tetragonal Y2CaAs2 [P4/mbm, no. 127] / r2SCAN / average volume of calcium atoms by Bader partitioning: 15.1 Å³ / average volume of yttrium atoms by Bader partitioning: 18.2 Å³ / average volume of arsenic atoms by Bader partitioning: 33.1 Å³
LaFe2SiC [Cmcm] / r2SCAN / occupied Si 3p band centre relative to EF: -3.24 eV / electron occupation of the 2p subshell per carbon atom: 3.3 / occupied C 2p band centre relative to EF: -2.92 eV
monoclinic Li3SiF7 [Cm, no. 8] / PBEsol / V/N: 12.1 Å³/atom
triclinic Ti2CrO5 [P-1, no. 2] / r2SCAN+U / highest magnetic moment on any atom: 2.44 μ_B / magnetization: 0.00 T / lowest energy among non-FM spin configurations, referenced to FM: -12 meV per magnetic atom